monoclinic AlGa₂Pd₈ [C2/m] / r2SCAN / abs. cross section per particle volume (small sphere in water, 400–700 nm) 20 μm²/μm³ / abs. cross section per particle volume (small sphere in water, 700–1350 nm) 5.3 μm²/μm³
monoclinic Pd₇Ni₃ [C2/m], (510) surface plane, Pd7Ni3 termination above Pd7Ni3 / r2SCAN / mean of the two principal surface stresses (tension positive) 2.1 N/m
tetragonal CsBH₄ (cesium tetrahydroborate) [P4₂/nmc] / r2SCAN + SOC / magnitude of the valence-band spin splitting 0.00 meV / spin-splitting coefficient αVB 0.00 eV Å / CB spin splitting 0.00 meV / coefficient α of the linear-in-k spin splitting in the conduction band 0.00 eV Å
tetragonal Ga₃Zn₅ [P4/mmm] / r2SCAN / density ρ 7.19 g/cc